Simulation summary

Within SevenNet-0 (machine-learned potential), In5P2BiSb2 [R3m] is found to have a Hill shear modulus of 11.55 GPa, an isotropic Young's modulus in the Voigt–Reuss–Hill (VRH) scheme of 31.36 GPa, an elastic stiffness c11 of 49.56 GPa, an elastic stiffness c12 of 28.65 GPa, an elastic stiffness c13 of 28.81 GPa and an elastic stiffness c33 of 61.45 GPa.
Within DFT (PBEsol), Hg₂Zn₂Se₃Te [Pm] is found to have a Hill shear modulus of 18.42 GPa, an isotropic Young's modulus in the Voigt–Reuss–Hill (VRH) scheme of 49.52 GPa, a ν_H of 0.344, a polycrystalline longitudinal sound velocity of 3.343 km s⁻¹, a transverse wave speed c_T in a polycrystalline solid of 1.630 km s⁻¹ and a Debye temperature from elastic constants of 182.1 K.
H₅NCl₂ [Imm2] was studied in SevenNet-l3i5+D3(BJ) (machine-learned potential), where its Hill shear modulus equals 4.38 GPa, its isotropic Young's modulus in the Voigt–Reuss–Hill (VRH) scheme equals 12.12 GPa and its ν_H equals 0.383.
InPSSe₃ [P1] was studied in PET-OMAD-S (machine-learned potential), where its Hill shear modulus equals 9.81 GPa, its isotropic Young's modulus in the Voigt–Reuss–Hill (VRH) scheme equals 25.05 GPa, its ν_H equals 0.278, its polycrystalline longitudinal sound velocity equals 2.701 km s⁻¹, its transverse wave speed c_T in a polycrystalline solid equals 1.499 km s⁻¹ and its Debye temperature from elastic constants equals 167.2 K.
Within PET-MAD-S 1.6 (machine-learned potential), HfCuGaAl [Pmmm] is found to have a Hill shear modulus of 65.28 GPa, an isotropic Young's modulus in the Voigt–Reuss–Hill (VRH) scheme of 163.8 GPa, a ν_H of 0.255, a polycrystalline longitudinal sound velocity of 4.679 km s⁻¹, a transverse wave speed c_T in a polycrystalline solid of 2.685 km s⁻¹ and a Debye temperature from elastic constants of 355.9 K.
Within MACE-MPA-0 (machine-learned potential), HfAu3 [I4/mmm] is found to have a Hill shear modulus of 32.53 GPa, an isotropic Young's modulus in the Voigt–Reuss–Hill (VRH) scheme of 90.99 GPa, an elastic stiffness c11 of 180.7 GPa, an elastic stiffness c12 of 111.8 GPa, an elastic stiffness c13 of 152.3 GPa and an elastic stiffness c33 of 194.3 GPa.
AlAsO₄ [Cmcm] was studied in DFT (PBEsol), where its Hill shear modulus equals 72.40 GPa, its isotropic Young's modulus in the Voigt–Reuss–Hill (VRH) scheme equals 178.2 GPa, its ν_H equals 0.230, its polycrystalline longitudinal sound velocity equals 6.896 km s⁻¹ and its transverse wave speed c_T in a polycrystalline solid equals 4.082 km s⁻¹.
Mg₂LaSmCu₄ [P6̄m2] (superlattice, 1/1 stacking) was studied in SevenNet-0 (machine-learned potential), where its Hill shear modulus equals 23.62 GPa, its isotropic Young's modulus in the Voigt–Reuss–Hill (VRH) scheme equals 63.01 GPa, its highest Γ-point phonon frequency of the simulation cell equals 204.1 cm^-1, its ν_H equals 0.334, its polycrystalline longitudinal sound velocity equals 3.926 km s⁻¹ and its transverse wave speed c_T in a polycrystalline solid equals 1.962 km s⁻¹.